DFT results

monoclinic Ba2SrWO6 [C2/m] / r2SCAN with HSE06 band edges (remark: only lower bounds) / p-type pinning energy E_pin(p) − E_VBM: 1.80 eV / depth of the n-type pinning level below E_C: -0.17 eV